| formula | symmetry | theory | remark | magnetic moment [μB/formula unit] |
|---|---|---|---|---|
| monoclinic V2Fe3S4 | Cm | r²SCAN | doubtful; another spin order may be lower | 6.41 |
| tetragonal Mg4MnTe4Se | I-4 | r2SCAN+rVV10 | - | 0.00 |
| Li2InAlTe4 | I-4 | r2SCAN+rVV10 | - | 0.00 |
| orthorhombic LaNiCu2 | Pmma | r2SCAN+rVV10 | - | 0.00 |